Pt3 W5 (space group Cmmm), (221) facet; RPBE (remark: on (221), nearest to W, at a higher saddle than the lowest, with the bond at 1.15 Å); ETS for N2 dissociation in RPBE: -0.252 eV